Calculated properties

## bilayer with CH on top of WSe$_{2}$
r²SCAN+rVV10 results
interfacial binding energy (E$_{b}$): 15.4 meV Å⁻²
interfacial distance: 2.81 angstrom
interfacial dipole: -0.0763 eV

## bilayer with phosphorene on top of GaSe
r²SCAN+rVV10 results
interfacial binding energy (E$_{b}$): 15.67 meV Å⁻²
interfacial distance: 3.536 angstrom
interfacial dipole: 0.105 eV

## bilayer with CaI$_{2}$ on top of MoSi$_{2}$N$_{4}$
r²SCAN+rVV10 results
interfacial binding energy (E$_{b}$): 12.5 meV Å⁻²
interfacial distance: 3.56 angstrom
interfacial dipole: 0.0283 eV

## In2Se3-tet on Bi2Se3
r²SCAN+rVV10 results
remark: unreliable, as it has next to no gap
interfacial binding energy (E$_{b}$): 12.7 meV Å⁻²
interfacial distance: 3.38 angstrom
interfacial dipole: -0.0241 eV

## bilayer with Mo$_{0.75}$W$_{0.25}$Te$_{2}$ on top of MgAl$_{2}$Se$_{4}$
r²SCAN+rVV10 results
interfacial binding energy (E$_{b}$): 14.0 meV Å⁻²
interfacial distance: 3.78 angstrom
interfacial dipole: 0.0938 eV